DFT results

hybrid DFT (HSE06) predicts that barium hafnium molybdenum oxide (Ba2HfMoO6) in I4/mmm has a theoretical smallest direct gap of 0.97 eV.
r²SCAN+SOC gives conduction electrons in cesium gold selenide (CsAu3Se2) in P-3m1 a 900 K Seebeck coefficient when doped to 1e+18 carriers per cubic centimeter of -683 μV K⁻¹, a 900 K Seebeck coefficient when doped to 1e+19 carriers per cubic centimeter of -485 μV K⁻¹, a 900 K Seebeck coefficient when doped to 1e+20 carriers per cubic centimeter of -291 μV K⁻¹ and a 900 K Seebeck coefficient when doped to 1e+21 carriers per cubic centimeter of -123 μV K⁻¹.
DFT (r2SCAN) predicts that Sc2PtAl3 in P63/mmc has a magnitude of C_Q(Al) of 3.34 MHz and a position of the highest-frequency peak in the aluminum NQR spectrum of 0.967 MHz.
hybrid DFT (HSE06) predicts that intermetallic CaAu2Sn2 in I4/mmm has a formation energy per atom of -0.42 eV atom⁻¹.
vdW-DF2 gives InSiTe3 in P-31m (-2.4% uniaxial strain along [1-100]) a minimum optical phonon frequency ω_min at the Γ point (imaginary modes negative) of 31.11 cm-1.
As measured, LuRhO3 (Pnma) has a band gap of 2.2 eV. hybrid DFT (HSE06) gives lutetium rhodium oxide (LuRhO3) in Pnma a theoretical band gap E_g of 2.78 eV.
DFT (r2SCAN) gives La3Cu3Sb4 in I-43d a lanthanum phonon band centre of 107 cm-1, a copper phonon band centre of 129 cm-1 and an antimony phonon band centre of 116 cm-1.
Stillinger-Weber (force field) predicts that Cd8S3SeTe4 in P3m1 has a minimum optical phonon frequency ω_min at the Γ point (imaginary modes negative) of 23.88 cm-1.
DFT (r2SCAN) predicts that yttrium tantalum iridium antimonide (YTaIr2Sb2) in Pmn2_1 has a formation energy per atom of -0.87 eV atom⁻¹.
PBEsol+DMFT gives Sr2CoPO6 in Fm-3m a largest long-lived d-shell local moment in the paramagnetic state of 3.724 Bohr magnetons and a max. instantaneous d moment of 3.756 Bohr magnetons.
hybrid DFT (HSE06) predicts that V_{O} in ordered inverse spinel zinc orthostannate in P4_122 (site 8d at 0.01 0.26 0.76) (remark: further charges may be stable) has a (+/2+) CTL above the VBM of 2.33 eV, a (+/2+) CTL below the CBM of 0.99 eV, a (0/+) CTL above the VBM of 2.33 eV and a (0/+) CTL below the CBM of 0.99 eV.
a dielectric-dependent hybrid+SOC predicts that BaZrxTi1−xO3 (x = 0.5)/Ba0.5Ca0.5Hf0.5Ti0.5O3 on a (001) Ba0.5Ca0.5Hf0.5Ti0.5O3 substrate (remark: this method failed a lab check: barrier for electrons) has a conduction band offset of Ba0.5Ca0.5Hf0.5Ti0.5O3 with respect to BaZr0.5Ti0.5O3 of 0.293 eV.
vdW-DF3-opt2 predicts that CSi3 in P-4m2 (-0.8% biaxial strain in the (001) plane) has a theoretical band gap E_g of 0.00 eV.
r²SCAN+rVV10 predicts that strontium calcium antimonide (Sr2Ca3Sb4) in P2_1/c has a bulk-to-shear modulus ratio of 1.67, a compressional wave velocity of 3.99 km/s, a transverse speed of sound of 2.31 km/s, an average elastic wave velocity v_m of 2.56 km/s, a Debye temperature θ_D of 241 K and a minimum lattice contribution to the thermal conductivity of 0.48 W/m·K.
DFT (r2SCAN) gives RuSSe in P2_13 a S-site V_zz of 13.3 ×10²¹ V/m², a S-site field-gradient asymmetry parameter of 0.00, a magnitude of C_Q(S) of 22.3 MHz and a position of the highest-frequency peak in the sulfur NQR spectrum of 11.1 MHz.
DFT-PBEsol predicts that Pb4STe3 in R3m has a volume per atom of 32.4 Å³/atom.